Simulation summary

r2SCAN + SOC run on cubic MnGeF6 (#225) finished: magnetocrystalline anisotropy constant = -0.053 MJ/m³, E_MAE = -0.040 meV per magnetic atom
r2SCAN + SOC run on Hf2Co2Ga (Immm) finished: magnetic polarization J (spin only) = 0.24 T
r2SCAN, Reuss's bound at 300 K run on hexagonal Ti3GaN2 (#194) finished: r2SCAN-calculated K_Reuss at room temperature = 187.4 GPa
DFT-LDA run on BeH2O2 (P212121), B substituting for Be, 1 in 8 (remark: doubtful: it includes the strain energy of another functional's geometry) finished: substitutional energy = 4.3 eV
r²SCAN run on orthorhombic IrNiCoV (#47) finished: abs. cross section per particle volume (small sphere in water, 400–700 nm) = 6.9 μm²/μm³, abs. cross section per particle volume (small sphere in water, 700–1350 nm) = 2.2 μm²/μm³
r2SCAN+rVV10 run on cubic Mn2MgTe4 (#227) finished: bulk modulus = 48 GPa
r²SCAN run on cubic strontium gallium tantalate (#225) finished: elastic stiffness constant C11 = 307 GPa, elastic stiffness constant C12 = 122 GPa, elastic stiffness constant C44 = 112 GPa
r2SCAN+rVV10 run on rhombohedral PrCsS2 (#166) finished: principal EFG component Vzz at the Cs site = -14.4 ×10²¹ V/m², asymmetry parameter of the electric field gradient at Cs = 0.00, magnitude of CQ(Cs) = 1.19 MHz, max. NQR freq. (Cs) = 0.256 MHz, principal EFG component Vzz at the S site = 0.00 ×10²¹ V/m²